First-principles data

At the r2SCAN+rVV10 level, Ag4ZrSe4 (I-42m) shows an E_above_hull of 80 meV/atom, an E<sub>coh</sub> per atom of 3.80 eV/atom and a crystallographic density D<sub>x</sub> of 6.06 g/cm^3.